We ran r2SCAN on tetragonal Al2Au2La in I4/mmm and found that its optical dielectric constant (real part, 633 nm) is -3.9 and its dielectric loss factor ε″ at 633 nm wavelength is 19.
We ran r2SCAN on monoclinic GaCuSeS in Cc (for T = 300 K) and found that its median MFP of heat-carrying phonons is 150 nm, its median group velocity vg of the heat carriers is 2.5 km/s and its median relaxation time of heat-carrying phonons is 58 ps.